First-principles data

DFT (r2SCAN) gives Na6MnTe4 [P63mc, No. 186] a net magnetization of 0.00 Bohr magnetons per atom.